* Au6In2Sb (P-3m1): DFT (r2SCAN) reflectivity at 450 nm 75 %, reflectivity at 550 nm 72 %, reflectivity at 633 nm 70 %, reflectivity at 650 nm 71 %